DFT results

At the HSE06 level, La2C2Te (C2/c) shows a cell volume (20 atoms) of 474.6 Å³ and a volume per atom of 23.73 Å³.
At the PET-MAD-S 1.6 (machine-learned potential) level, CaZn4 (#139) (remark: doubtful: it relaxed to a cell whose proportions differ from the given one's by over 8%) shows a cell volume of 184.0 Å³ and a number of atoms in the cell of 10.